DFT results

r²SCAN-L gives LaIrAl6 [P4/mmm] a unit cell volume (Z = 1) of 153.8 Å³.
PBEsol gives Mg2HfZrO6 [P4/mmm] a unit cell volume of 133.8 Å³ and a number of formula units Z of 1.
PET-OMAD-S (machine-learned potential) predicts that Hf2Zr2CN [Cmmm] has a unit cell volume of 189.6 Å³ and a number of formula units Z of 2.
r²SCAN+rVV10 gives Ca2Ag3Cl8 [C2/m] a unit cell volume of 653.9 Å³, a number of atoms in the cell of 26 and a volume per atom of 25.15 Å³.
MACE-MPA-0 (machine-learned potential) gives matlockite (PbFCl) [P4/nmm] a unit cell volume (6 atoms) of 127.8 Å³ and a volume per atom of 21.30 Å³.
LDA predicts that Au4ZrS4 [I-42m] has a unit cell volume (18 atoms) of 381.3 Å³.
r²SCAN+D3(BJ) predicts that tritin tetroxide [P21/c] has a unit cell volume (14 atoms) of 226.6 Å³.
rVV10 gives rock-salt rubidium chloride [Fm-3m] a unit cell volume (Z = 4) of 281.0 Å³.
HISS gives RhCo3Ni2Cu6 [I4/mmm] (remark: doubtful) a unit cell volume (Z = 2) of 298.5 Å³.
rSCAN gives CsLiHgS2 [I-4m2] a unit cell volume of 261.1 Å³ and a number of formula units Z of 2.
r²SCAN+D3(BJ) gives CdAt2 [P42/nmc] a unit cell volume (Z = 2) of 265.0 Å³.
r²SCAN predicts that AgAu2AsS4 [Pmn21] has a unit cell volume of 372.2 Å³ and a number of formula units Z of 2.